r2SCAN predicts that the 99Ru Mössbauer spectrum of AgLa6Ru2 (C2/m, monoclinic) has a Ru isomer shift relative to Ru metal of -0.09 mm/s, an eQV_zz(Ru) of 1.67 mm/s, an electric field gradient V_zz at Ru of 21.6 ×10²¹ V/m² and an asymmetry parameter of the electric field gradient at Ru of 0.04.

r2SCAN predicts that the 99Ru Mössbauer spectrum of Nb3RuS6 (P6_322, hexagonal) has a Ru isomer shift relative to Ru metal of -0.65 mm/s, an eQV_zz(Ru) of 0.29 mm/s, an electric field gradient V_zz at Ru of 3.69 ×10²¹ V/m² and an asymmetry parameter of the electric field gradient at Ru of 0.00.

r2SCAN gives the 99Ru Mössbauer spectrum of FeIrRuTa (Pmmm, orthorhombic) a Ru isomer shift relative to Ru metal of -0.10 mm/s, an eQV_zz(Ru) of 0.49 mm/s, an electric field gradient V_zz at Ru of 6.27 ×10²¹ V/m² and an asymmetry parameter of the electric field gradient at Ru of 0.95.